Calculated properties

Ti2IrCu (Cmcm); r²SCAN; absorption cross section per unit volume of a small sphere in water from 400 to 700 nm 14 μm²/μm³; absorption cross section per unit volume of a small sphere in water from 700 to 1350 nm 4.2 μm²/μm³
Ba2MgAu3Sb4 (P-4m2); r2SCAN+rVV10; absorption cross section per unit volume of a small sphere in water from 400 to 700 nm 13 μm²/μm³; absorption cross section per unit volume of a small sphere in water from 700 to 1350 nm 8.2 μm²/μm³
NiRh5S8 (F-43m); r²SCAN; absorption cross section per unit volume of a small sphere in water from 400 to 700 nm 14 μm²/μm³; absorption cross section per unit volume of a small sphere in water from 700 to 1350 nm 7.9 μm²/μm³
SrAl3Si (I4mm); r²SCAN; absorption cross section per unit volume of a small sphere in water from 400 to 700 nm 11 μm²/μm³; absorption cross section per unit volume of a small sphere in water from 700 to 1350 nm 4.8 μm²/μm³
monoclinic CTiZr (C2/m, #12); r²SCAN; absorption cross section per unit volume of a small sphere in water from 400 to 700 nm 18 μm²/μm³; absorption cross section per unit volume of a small sphere in water from 700 to 1350 nm 6.6 μm²/μm³
EuZrS3 (Pnma); r²SCAN; absorption cross section per unit volume of a small sphere in water from 400 to 700 nm 3.8 μm²/μm³; absorption cross section per unit volume of a small sphere in water from 700 to 1350 nm 3.2 μm²/μm³
tetragonal Ag2MgSc (P4/mmm, #123); r²SCAN; absorption cross section per unit volume of a small sphere in water from 400 to 700 nm 22 μm²/μm³; absorption cross section per unit volume of a small sphere in water from 700 to 1350 nm 7.0 μm²/μm³
Y6Al2CN (Fm-3m); r²SCAN; absorption cross section per unit volume of a small sphere in water from 400 to 700 nm 13 μm²/μm³; absorption cross section per unit volume of a small sphere in water from 700 to 1350 nm 3.1 μm²/μm³
tetragonal InSc2Sn (P4/mmm, #123); r²SCAN; absorption cross section per unit volume of a small sphere in water from 400 to 700 nm 14 μm²/μm³; absorption cross section per unit volume of a small sphere in water from 700 to 1350 nm 6.7 μm²/μm³
orthorhombic CCaCo2Si (Cmcm, #63); r²SCAN; absorption cross section per unit volume of a small sphere in water from 400 to 700 nm 14 μm²/μm³; absorption cross section per unit volume of a small sphere in water from 700 to 1350 nm 6.3 μm²/μm³
LaAg3Zn2 (Cmcm); r²SCAN; absorption cross section per unit volume of a small sphere in water from 400 to 700 nm 23 μm²/μm³; absorption cross section per unit volume of a small sphere in water from 700 to 1350 nm 4.6 μm²/μm³
rhombohedral Ag2Ba2Br (R-3m, #166); r2SCAN+rVV10; absorption cross section per unit volume of a small sphere in water from 400 to 700 nm 39 μm²/μm³; absorption cross section per unit volume of a small sphere in water from 700 to 1350 nm 9.8 μm²/μm³